Simulation summary

When AlLaRu2Ge2 (P4mm) is calculated with PBEsol, the c-axis resistivity scaling figure of merit (ρ_0λ) is 11.97 10⁻¹⁶ Ω m².
We ran PBEsol on tetragonal LaCaSi4 (I-4m2) (on the lattice of SrCaSi4) and found that its c-axis resistivity scaling figure of merit (ρ_0λ) is 24.16 10⁻¹⁶ Ω m².
We ran r2SCAN on tetragonal LaAu2ZnSi (I-4m2) and found that its c-axis resistivity scaling figure of merit (ρ_0λ) is 24.20 10⁻¹⁶ Ω m².
When tetragonal Mg2YAg3 (P4/mmm) (on the lattice of Mg2YPd3) is calculated with PBEsol, the c-axis resistivity scaling figure of merit (ρ_0λ) is 13.75 10⁻¹⁶ Ω m².
When trigonal Pt2ZnGa2 (P-3m1) is calculated with r2SCAN, the c-axis resistivity scaling figure of merit (ρ_0λ) is 14.48 10⁻¹⁶ Ω m².
When rhombohedral Ta2Mo3Ni (R-3m) (on the lattice of Ta2V3Ni) is calculated with PBEsol, the c-axis resistivity scaling figure of merit (ρ_0λ) is 9.490 10⁻¹⁶ Ω m².
When rhombohedral LaLuS2 (R3m) is calculated with r2SCAN, the c-axis resistivity scaling figure of merit (ρ_0λ) is 63.15 10⁻¹⁶ Ω m².
When tetragonal TiTaSi (P4/nmm) is calculated with PBEsol, the c-axis resistivity scaling figure of merit (ρ_0λ) is 22.32 10⁻¹⁶ Ω m².
When tetragonal Hf2Ga (I4/mcm) is calculated with r2SCAN, the c-axis resistivity scaling figure of merit (ρ_0λ) is 8.222 10⁻¹⁶ Ω m².
We ran PBEsol on ZnTi5 (P-6m2) (on the lattice of MgTi5) and found that its c-axis resistivity scaling figure of merit (ρ_0λ) is 30.17 10⁻¹⁶ Ω m².